{"compound": "SeF6", "space_group": "R-3", "method": "derived from diffusion Monte Carlo on cohesion (with LDA's fixed nodes) and from the RPA on formation and cohesion (on r2SCAN's orbitals)", "RPA underestimate of E_coh [eV per atom]": 0.21}